Simulation summary

DFT-r2SCAN gives monoclinic Zn2(PO4)F [C2/c] (remark: has imaginary modes) an electronic permittivity of 2.96, a refractive index of 1.72, a birefringence of 0.021, a reflectance below the gap of 0.070, an electronic polarisability of 8.27 Å³ per formula unit and a highest polar longitudinal frequency of 1133 cm-1.